DFT results

V<sub>2</sub>Ag<sub>3</sub>O<sub>8</sub> [P-1] | r2SCAN+U | unit cell volume (13 atoms) 186.3 Å³
NiIrRuCu [F-43m] | PET-OMat-S (machine-learned potential) | unit cell volume 209.1 Å³ | number of formula units Z 4
Zn<sub>3</sub>HgCdS<sub>3</sub>Te<sub>2</sub> [Cm] | HSE06 | volume of the conventional unit cell 508.3 Å³ | number of formula units Z 2
Pd [Fm-3m] | PBEsol | unit cell volume (4 atoms) 58.35 Å³